Calculated properties

Sr$_{4}$CoRuO$_{8}$ in Cmmm, orthorhombic by r²SCAN+U -> formation energy per atom -2.44 eV atom⁻¹
delafossite YCuO2 in R-3m by LDA -> formation energy per atom -2.61 eV atom⁻¹